Computed values

DFT-r2SCAN predicts that orthorhombic Ca₃MnN₄ (space group No. 62) has a Mn 3d orbital occupancy per atom of 5.1, a DOS-weighted average of E − EF over occupied Mn 3d states of -4.67 eV, a N 2p orbital occupancy per atom of 4.4 and a DOS-weighted average of E − EF over occupied N 2p states of -3.34 eV.
DFT-r2SCAN predicts that Mg2Pd8Ga (space group C2/m) has a formation energy per atom of -0.5 eV per atom.
DFT-HSE06 predicts that tetragonal Pt₆CuSb (space group No. 123) has a D(E) averaged from about 0.4 eV below to about 0.4 eV above EF of 0.509 states/eV per atom.
DFT-r2SCAN predicts that orthorhombic ZrTiGa₂ (space group No. 47) has a mean interband ε″ (800–2500 nm) of 29.
DFT-r2SCAN gives cubic Ba₂MgSbO₆ (space group No. 225) a calculated density of 6.24 g/cc.
In experiments on GeP (C2/m), the formation enthalpy is -21 kJ/mol (298.15 K). MACE-MPA-0 (a learned potential that was trained on PBE), at its own relaxed structure and not DFT's predicts that monoclinic GeP (space group No. 12) has a formation energy per atom of 0.0 eV per atom.
DFT-r2SCAN predicts that Li3Rh2PaS6 (space group C2/m) has a local magnetic moment on Rh of 0.51 Bohr magnetons and a local magnetic moment on Pa of 0.43 Bohr magnetons.
r2SCAN+rVV10 gives the (100) surface of ScGa7Se20 (space group Cm) a surface formation energy of 0.2 J/m².
PBEsol+D3 gives NaCl (space group R3m) (+3% biaxial strain in the (11-20) plane) (remark: doubtful) a direction-averaged hole mass mh (harmonic mean) of 2.634 mₑ.
r2SCAN+D3(BJ) predicts that hexagonal LaFBr₂ (space group No. 194) ([112̄0] axis strained uniaxially by +1.5%) (remark: without LO-TO splitting) has a maximum zone-center phonon frequency (no LO-TO splitting) of 308 cm-1.
HSE06 + spin-orbit coupling predicts that electrons in the conduction band of monoclinic GaSnF₄ (space group No. 12) has a maximum S²σ/τ at 300 K of 11 ×10¹⁰ W/(m K² s), a maximum S²σ/τ at 600 K of 31 ×10¹⁰ W/(m K² s) and a maximum S²σ/τ at 900 K of 46 ×10¹⁰ W/(m K² s).
r2SCAN with HSE06 band edges gives an I dopant on a Se site in pyrite-type MgSe₂ (at the defect's most favorable μ limit) a formation energy with the Fermi level at midgap of 2.08 eV.
GFN1-xTB (tight binding) predicts that a vanadium dopant on a Mo site (site 2 of 2) in a sheet of Nb₂WMo₂S₁₀ (1-in-4 replacement) has a theoretical largest gap near EF of 0.569 eV and a theoretical E_LUMO − E_HOMO of 0.000 eV.
DFT-r2SCAN predicts that a VCoSi/SiGe(100) Schottky junction has an interfacial energy of 1.52 J/m².
DFT-r2SCAN gives cubic Cs₂GeF₆ (space group No. 225) an average Bader charge of Cs of 0.94 e, an average Bader charge of Ge of 2.78 e and an average Bader charge of F of -0.78 e.
r2SCAN+rVV10 predicts that RaPbCl4 (space group P4/mmm) has an E_hull of 43 meV atom⁻¹, an E_coh of 3.84 eV per atom, a calculated density of 5.08 g/cc and a ΔEf with SOC of -2.116 eV per atom.
DFT-r2SCAN predicts that monoclinic BiInO₄ (space group No. 13) (T = 600 K) has a frequency at 50% cumulative lattice thermal conductivity for 100 nm grains of 75 cm-1 and a frequency at 90% cumulative lattice thermal conductivity for 100 nm grains of 242 cm-1.
r2SCAN+rVV10 predicts that orthorhombic CaAg(001) grown on cubic BAs(110) has a shortest interfacial contact distance of 2.33 Å and an interface dipole potential of -1.86 eV.
mBEEF gives cubic ScPdAgZn (space group No. 216) a V/N of 17 A^3/atom.
r2SCAN+rVV10 gives C14H8O3 (space group C2/c) a theoretical smallest direct band-gap energy Eg,dir of 2.26 eV.
DFT-HSE06 predicts that Mg3HgO4 (space group Pmmm) has a V/N of 11 A^3/atom.
DFT-r2SCAN predicts that orthorhombic Ni₂Ru₇ (space group No. 71) has a formation energy per atom of 0.1 eV per atom.
r2SCAN+rVV10 gives triclinic RbTaSiS₅ (space group No. 2) a V/N of 24 A^3/atom.
DFT-r2SCAN gives Sr3Zn2Ge4 (space group C2/m) an average Bader volume per Sr atom of 20.2 Å3, an average Bader volume per Zn atom of 20.8 Å3 and an average Bader volume per Ge atom of 29.7 Å3.